First-principles data

With r2SCAN+rVV10, we obtain for amorphous Hf49La21Zr17Al13 oxynitride with 6% N (remark: a learned potential made the glass) a κ_min (Cahill-Pohl, 300 K) of 0.88 W/m-K, a Cahill–Pohl κ_min in the high-temperature limit of 0.97 W/m-K, a vL of 4.84 km s⁻¹ and a shear sound velocity of 2.50 km s⁻¹. Calculations on BaPdCuAl (R3m) with HSE yield a theoretical band gap of 0.00 eV. With r²SCAN, we obtain for Cs2NaTaTe3Se (Cm, No. 8) a mean high-frequency relative permittivity of 4.472 and a directionally averaged long-wavelength refractive index of 2.115. Calculations on C8H11N3O4 (P21) with HSE yield a theoretical band gap of 3.93 eV. Calculations on AgWO4 (P2/c, No. 13) with HSE yield a theoretical minimum direct band gap of 1.50 eV. With r²SCAN, we obtain for ScTiAu4Ga2 (P4/mmm, No. 123) a reflectivity at 450 nm of 49 %, a reflectivity at 550 nm of 57 %, a reflectivity at 633 nm of 62 % and a reflectivity at 650 nm of 63 %. Calculations on RhPd2AgIn4 (R-3m, No. 166) with r²SCAN yield a volume-specific absorption cross-section σ_abs/V of a small sphere in H₂O (400–700 nm) of 24 μm²/μm³ and a volume-specific absorption cross-section σ_abs/V of a small sphere in H₂O (700–1350 nm) of 6.0 μm²/μm³. Calculations on CaCuSF (P4/nmm, No. 129) with r²SCAN yield a Pugh ratio (K/G) of 2.03, a longitudinal elastic wave velocity (vl) of 5.66 km s⁻¹, a transverse sound velocity of 3.08 km s⁻¹, a mean sound speed of 3.44 km s⁻¹, a Debye temperature of 415 K and a minimum phonon thermal conductivity of 1.1 W/m-K. With r2SCAN+rVV10, we obtain for Mn substituting for Fe (4-fold site) in CuFe4NiO8 (C2/m, No. 12) (Mn doping level: 25%) (remark: doubtful) a total magnetization of the cell of 20 Bohr magnetons and a maximum local spin moment of 4.064 Bohr magnetons. With HSE06 with spin–orbit coupling, we obtain for hole carriers in SrRh2(SeO3)4 (P2/m, No. 10) a Seebeck coefficient at 900 K and a carrier concentration of 1e+18 cm⁻³ of 774 μV K⁻¹, a Seebeck coefficient at 900 K and a carrier concentration of 1e+19 cm⁻³ of 575 μV K⁻¹, a Seebeck coefficient at 900 K and a carrier concentration of 1e+20 cm⁻³ of 377 μV K⁻¹ and a Seebeck coefficient at 900 K and a carrier concentration of 1e+21 cm⁻³ of 178 μV K⁻¹. Calculations on glassy Si0.77B0.23O1.302N0.389 with r2SCAN+rVV10 (remark: a learned potential made the glass) yield a harmonic specific heat at 100 K of 0.243 J/g·K, a harmonic specific heat at 150 K of 0.396 J/g·K, a harmonic specific heat at 200 K of 0.531 J/g·K, a harmonic specific heat at 250 K of 0.648 J/g·K, a harmonic specific heat at room temperature of 0.748 J/g·K and a harmonic specific heat at 400 K of 0.903 J/g·K. Calculations on Dy2AgO4 (Cmce, No. 64) with HSE (remark: 4f levels left out) yield a theoretical band gap of 1.32 eV. With r2SCAN with HSE06 band edges, we obtain for Al substituting for Mg in MgHgSi2P4 (I-4, No. 82) an E(+1/0) - E_VBM of 2.17 eV and an E_CBM - E(+1/0) of 0.03 eV. With ωB97X, we obtain for 1T-hafnium(IV) selenide (P-3m1, No. 164) (strained +3.38% in shear between [11-20] and [1-100]) a theoretical band gap of 5.15 eV. Experimentally, unstrained HfSe2 (P-3m1) has a band gap of 1.13 eV. Calculations on Zn2InPN4 (Pmn2_1, No. 31) with r²SCAN yield a theoretical widest band gap in the vicinity of the Fermi level of 1.849 eV and a theoretical gap between the highest occupied and lowest unoccupied levels of 1.849 eV. Calculations on CaRuCuSi2 (I-4m2) (-1.5% biaxial strain in the (001) plane, other dimensions held) with WC+SOC yield a theoretical band gap of 0.00 eV. Calculations on Ag2CuSiTe4 (I-42m, No. 121) (under uniaxial strain of +2% in the [001] direction) with r²SCAN yield a lowest Γ-point phonon frequency excluding acoustic modes (imaginary reported as negative) of 47.12 cm-1. Calculations on glassy Si0.63Y0.25Al0.12O1.253N0.374 with r2SCAN+rVV10 (remark: a learned potential made the glass) yield a mean Z*_Al of 2.78 e, a mean Z*_N of -2.24 e, a mean Z*_O of -1.94 e, a mean Z*_Si of 3.20 e and a mean Z*_Y of 3.69 e. Calculations on Rb2NaDyF6 (Fm-3m, No. 225) with r²SCAN yield an E_form of -3.60 eV/atom. Calculations on RhZn3As3 (R-3, No. 148) with r2SCAN+rVV10 yield a V/N of 16.5 Å^3/atom. With HSE, we obtain for the (010) surface of BaZnIn (C2/m) (10.0 Å film) a theoretical band gap of 0.00 eV. With HSE, we obtain for Al3Sn(BO3)4 (R32) an ε∞ of 3.87, a n of 1.97, a n_max − n_min of 0.099, a reflectivity below the band gap of 0.106 and an electronic polarizability of 20.9 Å³ per formula unit. Calculations on Y2Ir5GaB2 (P4/mbm, No. 127) with r²SCAN yield a mean Bader effective charge QB of Y of 1.74 e, a mean Bader effective charge QB of Ir of -0.82 e, a mean Bader effective charge QB of Ga of 0.59 e and a mean Bader effective charge QB of B of 0.01 e. Calculations on Hf3C2N (01-12) (P-3m1, No. 164) with r²SCAN yield a work function of 2.98 eV.